DFT results

formula  space group  system  method  result  experiment
YScNi2Zn  Imm2, no. 44  -  r2SCAN meta-GGA  bulk modulus 103 GPa  -
NaNpTeSe  R3m, no. 160  -  r²SCAN+rVV10  cohesive energy (E_coh) 4.34 eV atom⁻¹; density 6.55 g/cm^3; formation energy with SOC -1.470 eV atom⁻¹  -
ikaite (CaCO3·6H2O)  -  -  r²SCAN+rVV10  bulk modulus 40 GPa  -
KCuMn2Br8  P-3  -  r²SCAN+U+rVV10  magnetization 0.27 T; electron spin polarisation at εF 100 %  -
Ta3TeI7  P63mc, no. 186  -  r²SCAN+rVV10  energy above the convex hull 0.0 meV/atom; cohesive energy (E_coh) 3.98 eV atom⁻¹; density 7.34 g/cm^3; formation energy with SOC -0.538 eV atom⁻¹  -
Y3CoCu  C2/m  -  r2SCAN meta-GGA  product of resistivity and electron mean free path along the least favourable axis 54.2 ×10⁻¹⁶ Ω m²  -
WTeSe  P-6m2, no. 187  T = 600 K  r²SCAN+rVV10  phonon thermal conductivity in the a direction inside one 100 nm grain 10 W/mK; lattice contribution to the thermal conductivity along b within one grain of size 100 nm 10 W/mK; intragranular κ_lat along the c axis (grain size 100 nm) 0.30 W/mK  -
rock-salt CaS  -  -  rev-vdW-DF2  Γ-point TO mode frequency 231 cm⁻¹  zone-centre TO phonon = 229 cm⁻¹
AgMgPt2O6  Cmmm  -  r2SCAN meta-GGA  Néel transition temperature 29 K; magnetic transition temperature (MFA) 35 K; ΘCW 16 K; magnon bandwidth W 36 meV; maximum magnon propagation speed 7.8 km/s; lowest magnon propagation speed 2.7 km/s  -
La3Mn2O7  I4/mmm  -  mBEEF  theoretical bandgap 0.00 eV  -
AlN  Fm-3m  Ni on Al's site  r²SCAN with HSE06 band edges  (1+/0) level relative to the valence band maximum 1.33 eV; (1+/0) level's depth below the conduction band minimum 4.73 eV; (0/1-) level relative to the valence band maximum 1.54 eV; (0/1-) level's depth below the conduction band minimum 4.52 eV; (1-/2-) level relative to the valence band maximum 4.60 eV; (1-/2-) level's depth below the conduction band minimum 1.45 eV  -
Sr2AgF7  P-1, no. 2  -  r2SCAN meta-GGA  total magnetic moment per atom 0.00 μ_B/atom  -
Ti3Ru4Sb  R-3m, no. 166  -  DFT (PBEsol)  V/N 14.6 Å3/atom  -
K2GeSe3  P-1, no. 2  point defect Se_Ge  r²SCAN+rVV10 with HSE06 band edges  ZPL position for hole capture by a center of charge -1 1.71 eV; E_rel (h⁺ capture at q = -1) 0.81 eV; average phonon energy ⟨ħω⟩ for hole trapping at a defect of charge -1 14 meV; lower-bound Huang-Rhys factor for capture of a hole by the defect with charge -1 56.7; classical activation energy for non-radiative capture of a hole by the defect with charge -1 0.25 eV; PL peak position for radiative hole capture by the -1 charge state 0.91 eV  -
Sr(ClO3)2  P21, no. 4  -  r2SCAN meta-GGA  theoretical bandgap 5.27 eV  -
Mn2AlIn  P4/mmm  -  DFT (PBEsol)  ΔHf 0.05 eV atom⁻¹  -